BeCaO2 (I-42d, No. 122), (001) plane strained biaxially by +1% | HSE06 | computed band gap: 6.6 eV
NbFe2Ir (P4/mmm, No. 123) | r²SCAN | computed band gap: 0.0 eV